Simulation summary

| Compound | Space group | Method | Result |
|---|---|---|---|
| Ba2CuAu | R3m | r²SCAN+rVV10 | E_hull 32 meV/atom; cohesive energy 3.46 eV per atom; D(EF) 0.51 per eV per atom; unrenormalised electronic heat capacity coefficient 4.84 mJ/(mol K²); ρ_calc 5.96 g/cm3; formation energy per atom including spin-orbit coupling -0.371 eV per atom |
| Zr2CuGe2 | C2/m | DFT (r2SCAN) | E_hull 16 meV/atom; cohesive energy 5.33 eV per atom; D(EF) 0.44 per eV per atom; unrenormalised electronic heat capacity coefficient 5.15 mJ/(mol K²); ρ_calc 7.55 g/cm3 |
| MgIr2O6 | P4_2/mnm | DFT (r2SCAN) | E_hull 0.0 meV/atom; cohesive energy 5.02 eV per atom; D(EF) 0.22 per eV per atom; unrenormalised electronic heat capacity coefficient 4.68 mJ/(mol K²); ρ_calc 8.84 g/cm3; formation energy per atom including spin-orbit coupling -1.378 eV per atom |
| Ba2V5O9 | P4/mmm | r²SCAN+U | E_hull 106 meV/atom; D(EF) 0.10 per eV per atom; unrenormalised electronic heat capacity coefficient 3.7 mJ/(mol K²); ρ_calc 5.88 g/cm3 |